When a neutral hafnium monovacancy (V_Hf) in tetragonal hafnium cobalt silicide HfCo₂Si₂ (space group I4/mmm, tetragonal) (under hafnium-rich conditions) is calculated with DFT (r2SCAN), the defect formation energy is 3.98 eV.